First-principles data

RbVBr₃ (rubidium vanadium bromide) in P6₃/mmc / r2SCAN+U+rVV10 / C11: 39.6 GPa / C12: 13.1 GPa / C13: 8.9 GPa / C33: 43.8 GPa / C44: -0.2 GPa
Sr2ScRh4Sn3 in P-4m2 / DFT (r2SCAN) / Sr-site V_zz: 1.54 ×10²¹ V/m² / strontium electric field gradient (EFG) asymmetry parameter: 0.52 / absolute value of eQV_zz/h at the strontium nucleus: 11.3 MHz / highest zero-field quadrupole resonance frequency of the Sr nuclei: 1.85 MHz / Sc-site V_zz: 2.87 ×10²¹ V/m² / scandium electric field gradient (EFG) asymmetry parameter: 0.00